Simulation summary

formula, symmetry, case, functional, remark, result
Ti2ON2, "P1, #1", -, HSE06, -, calculated VBM–CBM gap 2.03 eV
K3B6O10Cl, "R3m, #160", -, r²SCANh, -, high-frequency dielectric constant 2.37; lowest zone-center optical phonon frequency 65 1/cm; maximum zone-center phonon frequency with LO-TO splitting 1457 1/cm
La2Rh3AuSn4, "P-4m2, #115", -, r2SCAN, -, mean Bader atomic volume of lanthanum 23.1 Å^3; mean Bader atomic volume of rhodium 22.9 Å^3; mean Bader atomic volume of gold 24.4 Å^3; mean Bader atomic volume of tin 21.3 Å^3
LiInSiO4, "Pnma, #62", T = 300 K, r2SCAN, -, third- to second-order force ratio F3/F2 in percent at classical thermal displacements 14; wave-like tunneling share of κL in percent 10
beta-ZrSi, -, -, r2SCAN, -, Drude plasma energy 3.7 eV; square root of the mean-square Fermi velocity 0.61 ×10⁶ m/s; ħω_ln 25 meV; α²F(ω)/ω-weighted RMS phonon energy 30 meV; Eliashberg function moment 2∫ω α²F(ω) dω 150 meV²; λ-weighted median phonon energy 23 meV
Ba2BiScS5, "Cmc2_1, #36", -, r²SCAN+rVV10, -, first-neighbor distance r(Sc–S) 2.54 Å; first-neighbor distance r(Bi–S) 2.66 Å; first-neighbor distance r(Ba–S) 3.02 Å
SrLaAg2Sb2, "P-3m1, #164", -, OFR2, -, formation energy -0.82 eV per atom
Sr2Rh3Ge, "R-3m, #166", -, r2SCAN, -, mean Bader atomic volume of strontium 16.6 Å^3; mean Bader atomic volume of rhodium 20.9 Å^3; mean Bader atomic volume of germanium 17.9 Å^3
Tl3ErSc2Se6, C2/m, -, r²SCAN+rVV10 shifted to the HSE06 gap, 4f levels left out, "calculated offset of the absorption onset above the band gap 1.13 eV; direct optical absorption onset E_onset at 10 μm⁻¹ 2.95 eV; α_dir(589 nm) 0.26 per μm; ideal solar cell efficiency η (thickness L = 0.5 μm, direct absorption) 7.9 %"
GaAs, -, boron on the gallium site adjacent to a vacant gallium site, r2SCAN, B_Ga–v_Ga can rearrange into a lower defect, "energy of the lowest-lying structure found with net charge -3 and pair distance 5.67 Å, referenced to the closest pair 0.00 eV"
PrSmCl3, "C2/m, #12", -, r²SCAN+rVV10, -, formation energy -2.24 eV per atom
Cs4Ag2PAs, "Amm2, #38", "(100)-plane biaxial strain: +1.6%, cell clamped out of plane", LDA, -, calculated lowest direct bandgap 0.818 eV
Zn2WO4, C2/c, "interstitial H, in the growth that favours it most", r²SCAN with HSE06 band edges, -, "defect formation energy ΔHD,q (q = +1, EF = EV) -0.07 eV; defect formation energy ΔHD,q (q = -1, EF = EV) 2.46 eV"
Rb2ThF6, "P-62m, #189", "vacant fluorine site, at (x, y, z) = (0.67, 0, 0.5), Wyckoff 3g", HSE06, further charges may be stable, (1+/0) CTL above the VBM 7.27 eV; (1+/0) CTL below the CBM 1.45 eV; (0/1−) CTL above the VBM 8.61 eV; (0/1−) CTL below the CBM 0.12 eV
RbAgC2N2, "R-3m, #166", -, LDA, -, volume 23.3 Å3/atom
LiEuAsS3, "P2_1/c, #14", Mössbauer hyperfine parameters of 151Eu, r2SCAN, -, δ(Eu) relative to EuF3 -11.6 mm/s; eQV_zz(Eu) 3.56 mm/s; Vzz at the Eu nucleus 2.83 ×10²¹ V/m²; (Vxx − Vyy)/Vzz at the Eu site 0.30